Computed values

With HSE06 hybrid DFT, we obtain for KAlH4 (potassium aluminum hydride) (space group P42/nmc) a unit-cell volume of 200.2 Å³ and a number of formula units Z of 2. With PBE+D3(BJ), we obtain for W2SSe3 (space group P3m1) a unit-cell volume of 117.1 Å³ and a number of formula units Z of 1. With MS2, we obtain for ordered Al0.75In0.25As (space group P-43m) a unit-cell volume (8 atoms) of 192.8 Å³. With r2SCAN meta-GGA, we obtain for NiPtAu2Sn6 (space group P21/c) a unit-cell volume of 444.8 Å³ and a number of atoms in the cell of 20. Calculations on Na2ZnSnSe4 (space group I-42m) with WC yield a unit-cell volume (16 atoms) of 372.2 Å³ and a volume per atom of 23.26 Å³. With r2SCAN50, we obtain for MgZn2Hg2Te5 (space group Imm2) a unit-cell volume (20 atoms) of 629.2 Å³. Calculations on MgNbSb (space group P4/nmm) with r2SCAN meta-GGA yield a unit-cell volume (Z = 2) of 128.8 Å³. Calculations on GaTi3N4 (space group R-3m) with r2SCAN meta-GGA yield a unit-cell volume (hexagonal axes) of 485.3 Å³, a number of atoms in the cell of 48 and a volume per atom of 10.11 Å³. Calculations on As2FeAlS6 (space group R3m) with DFT (PBEsol) yield a unit-cell volume (hexagonal axes) of 623.3 Å³, a number of atoms in the cell of 30 and a volume per atom of 20.78 Å³. Calculations on InGa3N4 (space group P63mc) with HSE06 hybrid DFT yield a unit-cell volume of 197.0 Å³ and a number of formula units Z of 2. With HISS, we obtain for TaWSiC3 (space group P3m1) a unit-cell volume (6 atoms) of 72.99 Å³. Calculations on Mo3Al (space group Fm-3m) with DFT (PBE) yield a unit-cell volume (16 atoms) of 248.2 Å³ and a volume per atom of 15.51 Å³. Calculations on Hf3Zr7TlC9Sb (space group P-6m2) with r2SCAN meta-GGA yield a unit-cell volume of 619.9 Å³ and a number of atoms in the cell of 42. Calculations on Mg2Ti3N2 (space group P-3m1) with r2SCAN meta-GGA yield a unit-cell volume (Z = 1) of 98.91 Å³. Calculations on KAgO (space group P4/nmm) with r2SCAN meta-GGA yield a unit-cell volume (Z = 2) of 102.5 Å³. With r2SCAN meta-GGA, we obtain for Ti3Ta3Ir2 (space group R32) a unit-cell volume (hexagonal axes, 24 atoms) of 388.6 Å³ and a volume per atom of 16.19 Å³.